Computed values

r2SCAN+rVV10 predicts that NaAgMgBr4 (Imma) has a formation energy from the elements of -1.33 eV per atom.
r2SCAN+U+rVV10 gives Tl2FeSbF6 (P21/m) a formation energy from the elements of -2.05 eV per atom.
DFT-r2SCAN predicts that Ti3NiIr2Ga2Al (Amm2) has a formation energy from the elements of -0.82 eV per atom.
DFT-r2SCAN predicts that Ba2SrPbTe4 (P2/m) has a formation energy from the elements of -1.68 eV per atom.
DFT-r2SCAN predicts that Ca3Ag9In2 (Immm) has a formation energy from the elements of -0.23 eV per atom.
DFT (LDA) predicts that Be3ZnCd2Se3Te3 (P31m) (remark: doubtful: it includes the strain energy of another functional's geometry) has a formation energy from the elements of -0.47 eV per atom.
rev-vdW-DF2 gives ZrP2O6F2 (P-3m1) a formation energy from the elements of -2.85 eV per atom.
r2SCAN+D3(BJ) gives Mg3Zn4S7 (R3m) (remark: doubtful: it includes the strain energy of another functional's geometry) a formation energy from the elements of -1.31 eV per atom.
DFT-r2SCAN predicts that Ca3Pd3Cu2 (Cmcm) has a formation energy from the elements of -0.47 eV per atom.
DFT-r2SCAN predicts that CaIr3Ga2 (P6/mmm) has a formation energy from the elements of -0.55 eV per atom.
DFT-r2SCAN predicts that ScPtGaGe (Amm2) has a formation energy from the elements of -0.84 eV per atom.
DFT-r2SCAN gives Co6Ga5Ge (Cmmm) a formation energy from the elements of -0.15 eV per atom.